Simulation summary

Q: What does DFT (r2SCAN) give for Sr3Ag2Sn (space group Cmmm)?
A: The number of electrons in occupied 4d states per Ag atom is 9.9, the mean energy of the filled silver 4d states measured from the Fermi level is -4.88 eV, the number of electrons in occupied 5s states per Sn atom is 1.8, the mean energy of the filled tin 5s states measured from the Fermi level is -6.98 eV, the number of electrons in occupied 5p states per Sn atom is 3.9 and the mean energy of the filled tin 5p states measured from the Fermi level is -1.48 eV.